Simulation summary

C3 P1 Sc6 (space group P21/m); DFT (r2SCAN); energy above hull 64 meV/atom; cohesive energy 5.83 eV/atom; states at Fermi level 0.40 per eV per atom; unenhanced Sommerfeld coefficient 9.5 mJ/(mol K²); density 3.58 g/cm³
B2 Ge1 Mg1 O6 (space group R-3); DFT (r2SCAN); lowest optical phonon at the zone centre (negative if imaginary) 275.4 cm⁻¹; mean linear thermal expansion coefficient at 300 K 6.625 10⁻⁶/K; mean Grüneisen parameter at 300 K 1.152; heat capacity at constant pressure at 300 K 148.1 J/(mol K); entropy at 298.15 K 110.4 J/(mol K)
zirconium tungsten molybdenum carbide ZrW2Mo2C5 (space group P3m1); PBEsol+DMFT; electronic heat capacity coefficient γ 8.25 mJ/(mol K²)
Cu2 F6 Ge1 (space group P42/mnm); DFT (r2SCAN); energy above hull 151 meV/atom; cohesive energy 3.81 eV/atom; states at Fermi level 0.07 per eV per atom; unenhanced Sommerfeld coefficient 1.44 mJ/(mol K²); density 4.66 g/cm³
Rh2AlGa (space group P21); PBEsol+DMFT (remark: doubtful: the average over energy may be far from the value at the Fermi level itself, and can even change the other way); electronic heat capacity coefficient γ 1.424 mJ/(mol K²)
copper gold fluoride CuAu2F8 (space group P21/c); DFT (r2SCAN); isochoric heat capacity (50 K) 62 J/(mol K); isochoric heat capacity (100 K) 124 J/(mol K); isochoric heat capacity (200 K) 196 J/(mol K); isochoric heat capacity (298 K) 229 J/(mol K); isochoric heat capacity (600 K) 261 J/(mol K); isochoric heat capacity (1000 K) 270 J/(mol K)
Ru2Sn13 intermetallic (space group P-1); DFT (r2SCAN); energy above hull 166 meV/atom; cohesive energy 3.57 eV/atom; states at Fermi level 0.39 per eV per atom; unenhanced Sommerfeld coefficient 13.8 mJ/(mol K²); density 7.56 g/cm³; formation energy with spin-orbit coupling 0.096 eV/atom
Sc4PTe2S (space group P2/m); DFT (r2SCAN); energy above hull 36 meV/atom; cohesive energy 5.02 eV/atom; states at Fermi level 0.45 per eV per atom; unenhanced Sommerfeld coefficient 8.56 mJ/(mol K²); density 4.78 g/cm³; formation energy with spin-orbit coupling -1.647 eV/atom
9R-barium iridium trioxide (BaIrO3) (space group R-3m); DFT (r2SCAN); energy above hull 17 meV/atom; cohesive energy 5.35 eV/atom; states at Fermi level 0.39 per eV per atom; unenhanced Sommerfeld coefficient 4.65 mJ/(mol K²); density 8.94 g/cm³; formation energy with spin-orbit coupling -1.829 eV/atom [expt.: BaIrO3 (3C): Sommerfeld coefficient 6.85 mJ/(mol K²) (low-temperature specific heat); BaIrO3 (5H, C2/m): density 9.08 g/cm³ (crystallographic density)]
AlSbSe4 (space group C2/m); r2SCAN+rVV10; energy above hull 67 meV/atom; cohesive energy 3.36 eV/atom; states at Fermi level 0.30 per eV per atom; unenhanced Sommerfeld coefficient 4.20 mJ/(mol K²); density 5.25 g/cm³; formation energy with spin-orbit coupling -0.467 eV/atom
strontium lead copper oxide SrPbCuO3 (space group C2/c); PBEsol+DMFT; electronic heat capacity coefficient γ 1.128 mJ/(mol K²)
Y2FeGa6 (space group Fm-3m); PBEsol+DMFT (remark: doubtful: differences from other cells or methods may come from unequal k-meshes, smearings or other settings); electronic heat capacity coefficient γ 29.637 mJ/(mol K²)
NbMo intermetallic (space group Cmmm); DFT (PBEsol); lowest optical phonon at the zone centre (negative if imaginary) 195.9 cm⁻¹; mean linear thermal expansion coefficient at 300 K 5.635 10⁻⁶/K; mean Grüneisen parameter at 300 K 1.634; heat capacity at constant pressure at 300 K 47.68 J/(mol K); entropy at 298.15 K 58.46 J/(mol K)
Zr3Nb3Sn2Pb (space group P-62m); PBEsol+DMFT; electronic heat capacity coefficient γ 34.128 mJ/(mol K²)
pyrite-type palladium diselenide (PdSe2); DFT (r2SCAN); vibrational entropy (50 K) 14.7 J/(mol K); vibrational entropy (100 K) 44.7 J/(mol K); vibrational entropy (200 K) 88.5 J/(mol K); vibrational entropy (298 K) 116.7 J/(mol K); vibrational entropy (600 K) 168.0 J/(mol K); vibrational entropy (1000 K) 206.1 J/(mol K)
lanthanum monoxide (LaO) (space group Fm-3m); DFT (r2SCAN); mean linear thermal expansion coefficient at 300 K 11.36 10⁻⁶/K; mean Grüneisen parameter at 300 K 2.056; heat capacity at constant pressure at 300 K 46.88 J/(mol K); entropy at 298.15 K 59.74 J/(mol K)
epsilon1-tricopper germanide (Cu3Ge); DFT (r2SCAN); isochoric heat capacity (50 K) 32.0 J/(mol K); isochoric heat capacity (100 K) 69.6 J/(mol K); isochoric heat capacity (200 K) 90.4 J/(mol K); isochoric heat capacity (298 K) 95.2 J/(mol K); isochoric heat capacity (600 K) 98.8 J/(mol K); isochoric heat capacity (1000 K) 99.2 J/(mol K)
hafnium zirconium oxide Hf3ZrO (space group Pm-3m); DFT (r2SCAN); lowest optical phonon at the zone centre (negative if imaginary) 116.6 cm⁻¹; mean linear thermal expansion coefficient at 300 K 7.218 10⁻⁶/K; mean Grüneisen parameter at 300 K 1.464; heat capacity at constant pressure at 300 K 117.40 J/(mol K); entropy at 298.15 K 171.50 J/(mol K)
P1 Pr1 S1 (space group Pnma); DFT (r2SCAN); isochoric heat capacity (50 K) 15.9 J/(mol K); isochoric heat capacity (100 K) 39.9 J/(mol K); isochoric heat capacity (200 K) 61.2 J/(mol K); isochoric heat capacity (298 K) 68.1 J/(mol K); isochoric heat capacity (600 K) 72.9 J/(mol K); isochoric heat capacity (1000 K) 74.1 J/(mol K)
nickel scandium oxide NiSc2O5 (space group C2/m); PET-MAD, harmonic, at constant volume, on a structure that the potential relaxed and DFT didn't; harmonic heat capacity at 298 K by a learned potential 144.0 J/(mol K)
cerium beryllium hydride CeBeH5 (space group Imm2); DFT (r2SCAN); energy above hull 3 meV/atom; cohesive energy 3.18 eV/atom; states at Fermi level 0.07 per eV per atom; unenhanced Sommerfeld coefficient 1.19 mJ/(mol K²); density 4.47 g/cm³
ordered Sc0.5Al0.5N (space group Pna21); r2SCAN, harmonic; vibrational entropy at 298 K by r2SCAN 26.8 J/(mol K); highest phonon at Γ without the LO shift by r2SCAN 745 cm⁻¹; most imaginary phonon (negative, or 0 if there is none) by r2SCAN 0 cm⁻¹; lowest optical phonon at Γ (negative if imaginary) by r2SCAN 164 cm⁻¹; mean phonon frequency by r2SCAN 451 cm⁻¹; zero-point energy by r2SCAN 83.8 meV per atom
Pd1 Sb1 Se4 (space group C2/m); r2SCAN+rVV10; energy above hull 48 meV/atom; cohesive energy 3.24 eV/atom; states at Fermi level 0.64 per eV per atom; unenhanced Sommerfeld coefficient 9.00 mJ/(mol K²); density 6.37 g/cm³; formation energy with spin-orbit coupling -0.231 eV/atom
CsBrF (space group I4/mmm); r2SCAN+rVV10; isochoric heat capacity (50 K) 38.1 J/(mol K); isochoric heat capacity (100 K) 58.2 J/(mol K); isochoric heat capacity (200 K) 69.6 J/(mol K); isochoric heat capacity (298 K) 72.3 J/(mol K); isochoric heat capacity (600 K) 74.1 J/(mol K); isochoric heat capacity (1000 K) 74.7 J/(mol K)
yttrium copper arsenide Y4Cu5As8 (space group Amm2); DFT (r2SCAN); energy above hull 42 meV/atom; cohesive energy 4.30 eV/atom; states at Fermi level 0.13 per eV per atom; unenhanced Sommerfeld coefficient 5.3 mJ/(mol K²); density 6.79 g/cm³
SrLaCu10 intermetallic (space group Pmmm); DFT (r2SCAN); energy above hull 1 meV/atom; cohesive energy 3.82 eV/atom; states at Fermi level 0.47 per eV per atom; unenhanced Sommerfeld coefficient 13.3 mJ/(mol K²); density 7.66 g/cm³
TiAgGa intermetallic (space group P63/mmc), +0.5% (0001) biaxial strain; PBEsol+DMFT; electronic heat capacity coefficient γ 10.524 mJ/(mol K²)
yttrium scandium gold oxide YSc2AuO (space group P4/mmm); DFT (r2SCAN); energy above hull 91 meV/atom; cohesive energy 5.36 eV/atom; states at Fermi level 0.72 per eV per atom; unenhanced Sommerfeld coefficient 8.50 mJ/(mol K²); density 7.25 g/cm³; formation energy with spin-orbit coupling -1.693 eV/atom
tungsten arsenide W2As3 (space group P21/m); DFT (r2SCAN); energy above hull 63 meV/atom; cohesive energy 4.94 eV/atom; states at Fermi level 0.35 per eV per atom; unenhanced Sommerfeld coefficient 4.20 mJ/(mol K²); density 10.88 g/cm³; formation energy with spin-orbit coupling -0.019 eV/atom
C4 O1 Ti5 (space group Immm); PBEsol+DMFT; electronic heat capacity coefficient γ 7.25 mJ/(mol K²)
SrTi2Pt2 (space group I4/mmm); DFT (r2SCAN); energy above hull 25 meV/atom; cohesive energy 5.35 eV/atom; states at Fermi level 0.63 per eV per atom; unenhanced Sommerfeld coefficient 7.40 mJ/(mol K²); density 9.10 g/cm³; formation energy with spin-orbit coupling -0.841 eV/atom
Sm2Ru5Ga9 intermetallic (space group I4/mmm); DFT (r2SCAN); energy above hull 0.0 meV/atom; states at Fermi level 0.20 per eV per atom; unenhanced Sommerfeld coefficient 7.5 mJ/(mol K²); density 9.30 g/cm³